Calculated properties

| formula | symmetry | theory | remark | result | experiment |
|---|---|---|---|---|---|
| monoclinic Mg<sub>3</sub>O<sub>2</sub>S | C2/m | r²SCAN+rVV10 | - | mass density 2.71 g/cc; formation energy with respect to competing phases 71 meV per atom; cohesive energy per atom 4.88 eV per atom | - |
| CsCu3S4 | I-42m | r²SCAN+rVV10 | - | mass density 4.40 g/cc; cohesive energy per atom 3.59 eV per atom | - |
| monoclinic C<sub>5</sub>H<sub>8</sub>S<sub>2</sub> | P2<sub>1</sub>/c | r²SCAN+D4 | - | mass density 1.49 g/cc; formation energy with respect to competing phases 187 meV per atom | - |
| trigonal Sc<sub>2</sub>Hf<sub>2</sub>C<sub>2</sub>NCl<sub>2</sub> | P-3m1 | DFT (r2SCAN) | - | mass density 6.67 g/cc; formation energy with respect to competing phases 37 meV per atom; cohesive energy per atom 6.53 eV per atom; density of states at the Fermi level 0.11 per eV per atom | - |
| NaCl-type YBi | - | DFT (r2SCAN) | - | mass density 7.83 g/cc; formation energy with respect to competing phases -277 meV per atom; cohesive energy per atom 4.33 eV per atom; density of states at the Fermi level 0.11 per eV per atom | - |
| Ba2CuInS4 | P21/c | DFT (r2SCAN) | - | mass density 4.41 g/cc; formation energy with respect to competing phases 48 meV per atom; cohesive energy per atom 4.28 eV per atom | - |
| monoclinic AuAlSi<sub>2</sub> | C2/m | DFT (r2SCAN) | - | mass density 6.16 g/cc; formation energy with respect to competing phases 36 meV per atom; cohesive energy per atom 4.26 eV per atom; density of states at the Fermi level 0.14 per eV per atom | - |
| glassy silicon aluminum boron oxynitride (Si<sub>0.65</sub>Al<sub>0.3</sub>B<sub>0.05</sub>O<sub>0.627</sub>N<sub>0.798</sub>) | - | r²SCAN+rVV10 | a learned potential made the glass | ρ 2.910 g/cc; modulus of elasticity in tension 186.483 GPa; average cation coordination number 4.058; avg. bond length 1.745 Å; formation energy per atom (E<sub>form</sub>) -1.881 eV per atom | - |
| orthorhombic Cu<sub>2</sub>BeGeSe<sub>4</sub> | Pmn2<sub>1</sub> | r²SCAN+rVV10 | - | mass density 5.44 g/cc; cohesive energy per atom 3.81 eV per atom | - |
| glassy Nb<sub>0.71</sub>Ga<sub>0.19</sub>Ta<sub>0.1</sub>O<sub>2.31</sub> | - | r²SCAN+rVV10 | a learned potential made the glass | ρ 4.850 g/cc; modulus of elasticity in tension 77.731 GPa; average cation coordination number 5.489; avg. bond length 1.959 Å; formation energy per atom (E<sub>form</sub>) -2.739 eV per atom | - |
| cubic NaSrSb | F-43m | r²SCAN+rVV10 | - | mass density 3.52 g/cc; formation energy with respect to competing phases 68 meV per atom; cohesive energy per atom 2.92 eV per atom | - |
| monoclinic ThC | C2/m | DFT (r2SCAN) | - | mass density 10.75 g/cc; formation energy with respect to competing phases 105 meV per atom; cohesive energy per atom 7.09 eV per atom; density of states at the Fermi level 0.43 per eV per atom | ThC (Fm-3m): cohesive energy = 1435 kJ/mol, or 7.436 eV per atom (heats of formation); ThC (cubic, Fm-3m): density = 10.6 g/cm³ (298 K) |